Calculated properties

Re₂ZnO₈ (P3̄m1) by rev-vdW-DF2 (remark: doubtful: the pseudopotential, basis or grid may have caused an error) -> volume of the unit cell 177.6 Å³, number of atoms in the cell 11
ReWSTe₃ (P3m1) by optB88-vdW -> cell volume V 149.6 Å³, number of formula units Z 1, volume per atom 24.93 Å³
CSe (P2₁3) by r²SCAN+D3(BJ) (remark: doubtful: two programs disagree under rev-vdW-DF2) -> volume of the unit cell (Z = 4) 234.5 Å³
CoMnB (Fmmm) by DFT-r2SCAN -> unit cell volume (24 atoms) 218.6 Å³, volume per atom 9.110 Å³